Task: estimate the r2SCAN meta-GGA result for orthorhombic AmF2 [No. 62].
Answer: magnetic moment 0.00 μB per formula unit

Q: What does PBE+U give for MgFeAs2O7 [C2] (remark: another spin order may be lower)?
A: The magnetic moment is 4.00 μB per formula unit.

Task: estimate the DFT (PBEsol) result for tetragonal B4C4LaNd [No. 83] (remark: another spin order may be lower).
Answer: magnetic moment 3.37 μB per formula unit

Q: What does DFT (PBEsol) give for rhombohedral CsNdO2 [No. 166] (remark: another spin order may be lower)?
A: The magnetic moment is 3.0 μB per formula unit.

Q: What does r2SCAN meta-GGA give for orthorhombic Ba2GaO5Sc [No. 63]?
A: The magnetic moment is 0.00 μB per formula unit.

Task: estimate the r2SCAN+rVV10 result for rhombohedral yttrium oxide chloride.
Answer: magnetic moment 0.00 μB per formula unit

Task: estimate the r2SCAN meta-GGA result for cubic PoSn [No. 198].
Answer: magnetic moment 0.00 μB per formula unit

Q: What does r2SCAN meta-GGA give for orthorhombic GaMn5V6 [No. 71]?
A: The magnetic moment is 0.47 μB per formula unit.

Q: What does vdW-DF-cx give for monoclinic CsGaP4Si3 [No. 11]?
A: The magnetic moment is 0.00 μB per formula unit.

Q: What does r2SCAN meta-GGA give for orthorhombic N2NaNb [No. 33]?
A: The magnetic moment is 0.00 μB per formula unit.

Q: What does r2SCAN+rVV10 give for tetragonal Ba4F4LiNa3Te4 [No. 111]?
A: The magnetic moment is 0.00 μB per formula unit.

Q: What does DFT (PBEsol) give for Ta2Ru7Co [P3m1] (remark: another spin order may be lower)?
A: The magnetic moment is 0.78 μB per formula unit.

Q: What does r2SCAN+rVV10 give for hexagonal CsHgSb [No. 187]?
A: The magnetic moment is 0.00 μB per formula unit.

Q: What does DFT (PBE) give for monoclinic CrF6LiMo [No. 15]?
A: The magnetic moment is 1.00 μB per formula unit.

Task: estimate the DFT (PBEsol) result for rhombohedral AlCo2Fe2 [No. 166].
Answer: magnetic moment 7.39 μB per formula unit

Task: estimate the r2SCAN+rVV10 result for tetragonal Ga4GeSb2Se [No. 121].
Answer: magnetic moment 0.00 μB per formula unit

Q: What does HSE06+D3 give for trigonal As2CaMg2 [No. 164]?
A: The magnetic moment is 0.00 μB per formula unit.

Q: What does r2SCAN+rVV10 give for tetragonal Au5Co [No. 123] (remark: other calculations of this phase find no net moment)?
A: The magnetic moment is 2.04 μB per formula unit.

Q: What does r2SCAN meta-GGA give for LaPtAs [P-6m2]?
A: The magnetic moment is 0.00 μB per formula unit.

Q: What does DFT-LDA give for hexagonal tricobalt nitride (remark: other calculations of this phase find no net moment)?
A: The magnetic moment is 1.94 μB per formula unit.

Task: estimate the r2SCAN meta-GGA result for trigonal As2Ba2Se6Sn [No. 147].
Answer: magnetic moment 0.00 μB per formula unit

Q: What does r2SCAN meta-GGA give for SrRhCu [Imma]?
A: The magnetic moment is 0.00 μB per formula unit.

Q: What does DFT (PBE) give for orthorhombic CeRe2Si [No. 63]?
A: The magnetic moment is 0.00 μB per formula unit.

Q: What does r2SCANh give for monoclinic HLu3O10Ta2 [No. 9]?
A: The magnetic moment is 0.00 μB per formula unit.

Q: What does r2SCAN+U give for tetragonal O6Pb2TiV [No. 99]?
A: The magnetic moment is 0.00 μB per formula unit.

Task: estimate the r2SCAN meta-GGA result for trigonal C2HfZr3 [No. 164].
Answer: magnetic moment 0.00 μB per formula unit

Task: estimate the DFT (PBEsol) result for BaAcTe2 [P63/mmc].
Answer: magnetic moment 0.00 μB per formula unit

Task: estimate the r2SCAN meta-GGA result for orthorhombic Ce3Mn4Si4 [No. 71] (remark: the magnetic order is undecided).
Answer: magnetic moment 0.89 μB per formula unit

Task: estimate the r2SCAN meta-GGA result for hexagonal Cu3GeO5 [No. 194].
Answer: magnetic moment 3.00 μB per formula unit

Q: What does HSE06 hybrid DFT give for CsNaCoI4 [I-4]?
A: The magnetic moment is 3.00 μB per formula unit.

Task: estimate the r2SCAN+U result for cubic Ni6O8Si [No. 225].
Answer: magnetic moment 0.00 μB per formula unit

Q: What does r2SCAN+U+rVV10 give for Rb3Mn2Cl7 [I4/mmm]?
A: The magnetic moment is 0.00 μB per formula unit.